Computed values

formula  symmetry  system  method  remark  result
B3 Ba5 C1 N1 O9  C2221  -  r²SCAN  -  static dielectric constant ε_0 11.7
Cr2 In1 Se4  I41/amd  -  SCAN+rVV10  -  density of states within about 0.4 eV of the Fermi energy 0.340 states/eV per atom; spin polarisation in the vicinity of the Fermi level 41.39 %; maximum site-projected spin moment 3.311 μB
In1 Mg6 Sn1  P4/mmm  -  r²SCAN  -  ε_2^inter(3 eV) 9.5; ε_2^inter(5 eV) 1.5
MgZnTiSnO6  R3  -  GGA-PBEsol  -  static dielectric constant ε_0 18.4
Br4 Na1 Pm1  P2/m  -  HSE06  4f levels left out  calculated bandgap 4.21 eV
Ru1 Sc2 Si2  C2/m  -  r²SCAN  -  stiffness coefficient c11 209 GPa; stiffness coefficient c12 87.9 GPa; stiffness coefficient c13 69.5 GPa; stiffness coefficient c22 225 GPa; stiffness coefficient c23 85.2 GPa; stiffness coefficient c33 244 GPa
RbCu2(SO4)2(OH)·H2O  Cm  -  r²SCAN  -  m*_DOS (electrons) 24 m0; conduction-band effective DOS at 300 K 2.9e+21 cm^-3; energy offset of the next same-spin conduction band 3.35 eV; hole eff. mass 8.1 m0; hole DOS effective mass 7.5 m0; effective density of states for holes at T = 300 K 5.2e+20 cm^-3
BaTi4O9  Pmmn  interstitial H  r2SCAN with HSE06 band edges  -  emission bandwidth at 300 K for hole capture by a center of charge 0 0.64 eV
C5H11KO8S  P21  -  r²SCAN  signs depend on the cell's orientation  SHG coefficient d16 -0.38 pm/V; SHG coefficient d22 0.15 pm/V; SHG coefficient d14 0.08 pm/V; SHG coefficient d23 0.03 pm/V
ordered MgS0.8Te0.2  I-4m2  (001) biaxial strain, ε_∥ = +2%, ε_⊥ = 0  GGA-PBEsol  -  total energy per atom referenced to zero strain 6.684 meV per atom; mean in-plane stress σ_∥ (positive = tensile) 2.106 GPa
Cr3 Ga1 N1  P-4m2  -  r²SCAN  metallic, and in good metals electrons carry most of the heat  bulk modulus divided by modulus of rigidity 1.89; longitudinal elastic wave velocity (v_l) 5.86 km/s; shear sound velocity 3.26 km/s; Debye sound velocity v_D 3.64 km/s; Debye temperature 466 K; κ_ph,min 1.3 W/(m·K)
Ni2 Si2 Ta1  I4/mmm  -  PBEsol+DMFT  -  maximum PM-phase persistent d-shell moment 0.038 μB; maximum equal-time d-shell moment 0.944 μB; quasiparticle mass renormalisation 1.103
Au1 Cl3  P21/c  +0.75% biaxial strain parallel to (001)  GW (G0W0 from r2SCAN)  -  calculated smallest direct gap 3.279 eV; optical transition energy (median) 7.887 eV
Nb2 Rh9 Zn1  P4/mmm  -  r²SCAN  -  absorption cross section per particle volume (C_abs/V) for a small sphere immersed in water, 400 to 700 nm 7.5 μm²/μm³; absorption cross section per particle volume (C_abs/V) for a small sphere immersed in water, 700 to 1350 nm 2.8 μm²/μm³
Ge1 Mg6 O8  Fm-3m  -  PET-OMAD-S (machine-learned potential)  -  lowest optical phonon frequency at Γ (imaginary shown as negative) 204.6 cm-1; isotropic average of the lattice thermal conductivity tensor at 300 K 14.37 W/(m·K); directionally averaged lattice thermal conductivity at 300 K without isotope scattering 14.79 W/(m·K)
AuAl0.476In1.524  Fm-3m  random alloy  r²SCAN  -  mixing enthalpy ΔH_mix 39.0 meV per atom; Ω (regular solution model) 0.323 eV per shared site; ρ_calc 9.60 g/cm³; volume expansion relative to Vegard's rule -0.2 %